Crystal; Symmetry; Case; observed; Method; Remark; Result
Sn4Si3Ge; P3m1; -; -; DFT-HSE06; -; atomic volume 27 Å³/atom
a-Sb0.13Te0.76Se0.11; -; -; -; r²SCAN with HSE06's shift; a learned potential made the glass; refractive index at 1550 nm 4.733
C12H22N6O10; P-1; -; -; r²SCAN+rVV10; -; "C24 -2.0 GPa; C25 2.3 GPa; C26 1.5 GPa; C34 3.0 GPa; C35 -1.0 GPa; C36 0.1 GPa"
La5Sn2NTe; P4/mmm, tetragonal; -; -; r²SCAN+rVV10; -; total spin moment (SOC included) 0.95 μB per formula unit
C18H16N2S4; P-1, triclinic; -; -; HSE06+D3; -; "density ρ 1.419 g cm⁻³; avg. NN distance rNN 1.175 angstrom; unit-cell parameter a 6.390 angstrom; lattice parameter b 8.543 angstrom; unit cell dimension c 9.122 angstrom; mean first-shell distance ⟨R⟩ for the S site 1.681 angstrom"
ZnGaAsS; R3m, rhombohedral; (0001) in-plane biaxial strain of +0.75%; -; MACE-MPA-0 (machine-learned potential); -; atomic volume 22 Å³/atom
tin vanadium molybdenum sulfide Sn2VMo2S10; P-3m1, trigonal; -; -; DFT-HSE06; -; calculated band gap 0.0 eV
IrTa3O9; P6322; -; -; r²SCANh; -; atomic volume 12 Å³/atom
strontium platinum silicide Sr3Pt3Si; C2/m, monoclinic; -; -; DFT-r2SCAN; -; density of states at the Fermi level with spin-orbit coupling 0.39 per eV per atom
C5H9CuNO5; P-1, triclinic; -; -; r²SCAN+rVV10; -; "EFG tensor eigenvalue Vzz for N -7.08 ×10²¹ V/m²; N quadrupolar asymmetry parameter ηQ 0.10; magnitude of the N quadrupole coupling constant 3.50 MHz; max. NQR freq. (N) 2.72 MHz; EFG tensor eigenvalue Vzz for Cu -17.1 ×10²¹ V/m²; Cu quadrupolar asymmetry parameter ηQ 0.01"
hexagonal zinc thioindate; P-3m1, trigonal; -; ZnIn2S4 (phase not stated): band gap 2.29 eV; r²SCAN+rVV10; -; calculated band gap 0.5 eV
Rb6AuH3Cl2; C2/m; -; -; r²SCAN+rVV10 shifted to the HSE06 gap; -; "RI at 589 nm (vibration direction 48° from a) 1.76; index of refraction at 589 nm for light polarized 34° from the c-axis 1.79; b-axis refractive index at 589 nm 1.80"